MgTi2O5 (Pmmn) | BEEF-vdW | unit cell volume (Z = 2): 202.0 Å³ | volume per atom: 12.63 Å³
orthorhombic lithium aluminium oxide (Pna2_1) | HSE06 | cell volume V: 161.1 Å³ | number of atoms in the cell: 16
triclinic molybdenum(II) oxide (P-1) | r2SCAN | volume of the unit cell (Z = 8): 188.0 Å³ | volume per atom: 11.75 Å³
tetragonal Cu2InGaTe4 (I-4) | HSE06 | unit cell volume: 465.8 Å³ | number of atoms in the cell: 16